DFT results

## Cu1 Ni1 in No. 221
GGA-PBE results
total spin moment: 0.23 μB/formula unit

## Cd1 Cu2 Se4 Si1 in No. 121
r²SCANh results
magnetic moment: 0.00 μB per formula unit